Compound & Symmetry & Functional & Result \\
\hline
Li2NpO4 & Pnma & r2SCAN & unit-cell volume (Z = 4) 319.8 Å³ \\
In2AlPSb2 & Pm & PET-OMAD-S (machine-learned potential) & unit-cell volume (12 atoms) 351.0 Å³; volume per atom 29.25 Å³ \\
α-Bi$_4$(P$_2$Se$_6$)$_3$ & - & r2SCAN+rVV10 & unit-cell volume (56 atoms) 1505 Å³ \\
K$_2$Au$_2$I$_3$Br$_3$ & Fmm2, no. 42 & SevenNet-0 (machine-learned potential) & unit-cell volume (40 atoms) 1537 Å³ \\
Nb$_2$CS MAX phase & - & MACE-MPA-0 (machine-learned potential) & unit-cell volume (Z = 2) 111.2 Å³; volume per atom 13.90 Å³ \\
Ba$_2$La$_2$O$_2$S$_3$ & C2/m, no. 12 & SevenNet-0 (machine-learned potential) & unit-cell volume 480.3 Å³; number of atoms in the cell 18; volume per atom 26.68 Å³ \\
Hf3Fe3PbGe2 & P-62m & PBEsol & unit-cell volume 142.3 Å³; number of atoms in the cell 9; volume per atom 15.81 Å³ \\
Nb6GaGe & Pm-3 & r2SCAN & unit-cell volume (8 atoms) 136.9 Å³ \\
Ta$_{25}$CsTe$_{6}$Se$_{4}$ & #81 & r2SCAN+rVV10 & unit-cell volume (Z = 1) 857.9 Å³; volume per atom 23.83 Å³ \\
Mg$_2$AgH$_5$ & Cmcm, no. 63 & vdW-DF2 & unit-cell volume 369.1 Å³; number of atoms in the cell 32 \\
NaBiGe$_2$O$_6$ & R3, no. 146 & r2SCAN & unit-cell volume (hexagonal axes, Z = 3) 318.6 Å³; volume per atom 10.62 Å³ \\
BSeBr & P21/c & r2SCAN+rVV10 & unit-cell volume (Z = 4) 302.3 Å³; volume per atom 25.19 Å³ \\
NbSnS$_2$Se$_2$ & C2/m, no. 12 & rVV10 & unit-cell volume 291.9 Å³; number of atoms in the cell 12 \\
MoRuIrO$_6$ & P3m1, no. 156 & PET-OMat-S (machine-learned potential) & unit-cell volume 89.57 Å³; number of atoms in the cell 9 \\
IrWO$_4$ & I4$_1$md, no. 109 & MACE-MPA-0 (machine-learned potential) & unit-cell volume 279.6 Å³; number of formula units Z 4; volume per atom 11.65 Å³ \\
HgZn$_2$Se$_2$I$_2$ & Fmm2, no. 42 & r2SCAN & unit-cell volume 864.6 Å³; number of atoms in the cell 28 \\
ZrCoGaAl$_4$ & P4/mmm, no. 123 & r2SCAN & unit-cell volume 111.0 Å³; number of formula units Z 1 \\
Ta3V4Sn & P4/mmm & r2SCAN & unit-cell volume (Z = 1) 130.0 Å³ \\
HfRhP & P-62m & r2SCAN & unit-cell volume (9 atoms) 135.4 Å³ \\
Cu$_5$Ag & P$\bar{6}$m2, no. 187 & EAM (force field) & unit-cell volume (Z = 1) 78.34 Å³ \\
BaSrTa$_2$N$_2$S$_4$ & I4mm, no. 107 & r2SCAN & unit-cell volume 406.5 Å³; number of formula units Z 2 \\
SrMg$_{14}$CoO$_{16}$ & Pmmm, no. 47 & r2SCAN+U & unit-cell volume (Z = 1) 318.1 Å³ \\
neptunium(III) bromide & P6$_3$/m, no. 176 & SevenNet-0+D3(BJ) (machine-learned potential) & unit-cell volume 232.5 Å³; number of atoms in the cell 8 \\
ZrIr2SiGe & I4mm & r2SCAN & unit-cell volume (30 atoms) 482.2 Å³ \\